Simulation summary

BeK₄As₂ (R3̄m); AFQMC on cohesion (against r2SCAN+rVV10); cohesive energy correction ΔE_coh from AFQMC: -0.16 eV per atom